Computed values

formula, space group, functional, unit cell volume (Z = 1) [Å³]
trigonal Si6C5Ge, "P3m1, no. 156", rev-vdW-DF2, 147.7